Within PBEsol, Al2NP in R3m is found to have a unit cell volume (hexagonal axes, Z = 3) of 179.3 Å³.
Within HSE06, TiHfGa6 in P4/mmm is found to have a unit cell volume of 130.5 Å³ and a number of formula units Z of 1.
Within PBE, Zn4ZrSnSiGeN8 in P1 is found to have a unit cell volume of 200.0 Å³, a number of atoms in the cell of 16 and a volume per atom of 12.50 Å³.
KNa2AsO4 in I-42m was studied in r²SCAN, where its unit cell volume (16 atoms) equals 237.0 Å³.